Calculations on a neutral Sb monovacancy (site 3 of 3) in monoclinic Pt$_2$Sb$_3$Sn (Pm) (24-atom cell) with r²SCAN yield a mean radial shift ⟨Δr⟩ of the defect's first neighbours (negative if inward) of 0.092 angstrom and a largest displacement of a host atom of 0.164 angstrom.

With r²SCAN, we obtain for a neutral Pd-on-Ag antisite (8-fold site) in PdAgO3 (Cmmm) (30-atom cell) a mean radial shift ⟨Δr⟩ of the defect's first neighbours (negative if inward) of -0.077 angstrom and a largest displacement of a host atom of 0.181 angstrom.

With r²SCAN, we obtain for a neutral P antisite on the Cu site (site 2 of 2) in tetragonal Cu$_2$GeP$_2$SiZr$_2$ (P$\bar{4}$m2) (32-atom cell) a mean radial shift ⟨Δr⟩ of the defect's first neighbours (negative if inward) of 0.070 angstrom and a largest displacement of a host atom of 0.185 angstrom.

Calculations on a neutral Ag antisite on the K site in trigonal AgCoH$_6$K$_2$ (P$\bar{3}$m1) (30-atom cell) with r²SCAN yield a mean radial shift ⟨Δr⟩ of the defect's first neighbours (negative if inward) of -0.103 angstrom and a largest displacement of a host atom of 0.242 angstrom.

Calculations on a neutral Ca monovacancy (12-fold site) in monoclinic Ca$_3$Ga$_9$Pt$_2$ (C2/m) (28-atom cell) with r²SCAN yield a mean radial shift ⟨Δr⟩ of the defect's first neighbours (negative if inward) of -0.133 angstrom and a largest displacement of a host atom of 0.775 angstrom.

With r²SCAN, we obtain for a neutral La antisite on the Sr site in rhombohedral LaPSeSr (R3m) (28-atom cell) a mean radial shift ⟨Δr⟩ of the defect's first neighbours (negative if inward) of -0.072 angstrom and a largest displacement of a host atom of 0.096 angstrom.

With r2SCAN+D3(BJ), we obtain for a neutral Pt monovacancy (site 2 of 3) in monoclinic Pt$_3$SSe$_7$Ti (Cm) (24-atom cell) a mean radial shift ⟨Δr⟩ of the defect's first neighbours (negative if inward) of -0.124 angstrom and a largest displacement of a host atom of 0.690 angstrom.

Calculations on a neutral H monovacancy in monoclinic H$_4$I$_2$O$_2$Sr (C2/m) (27-atom cell) with HSE06 yield a mean radial shift ⟨Δr⟩ of the defect's first neighbours (negative if inward) of -0.553 angstrom and a largest displacement of a host atom of 0.658 angstrom.

With r²SCAN, we obtain for a neutral Ni monovacancy (12-fold site) in orthorhombic Ni$_3$YZn$_2$ (Cmmm) (36-atom cell) a mean radial shift ⟨Δr⟩ of the defect's first neighbours (negative if inward) of -0.003 angstrom and a largest displacement of a host atom of 0.097 angstrom.

With r²SCAN, we obtain for a neutral Zn monovacancy (site 1 of 2) in tetragonal GaIr$_4$MgZn$_2$ (P4/mmm) (32-atom cell) a mean radial shift ⟨Δr⟩ of the defect's first neighbours (negative if inward) of -0.048 angstrom and a largest displacement of a host atom of 0.049 angstrom.

With r²SCAN, we obtain for a neutral N monovacancy (site 4 of 4) in monoclinic N$_8$Sc$_5$Y$_3$ (P2/m) (32-atom cell) a mean radial shift ⟨Δr⟩ of the defect's first neighbours (negative if inward) of 0.071 angstrom and a largest displacement of a host atom of 0.119 angstrom.

Calculations on a neutral Co antisite on the Al site in trigonal Al$_3$CoSi$_2$Y$_3$ (P31m) (27-atom cell) with r²SCAN yield a mean radial shift ⟨Δr⟩ of the defect's first neighbours (negative if inward) of -0.043 angstrom and a largest displacement of a host atom of 0.134 angstrom.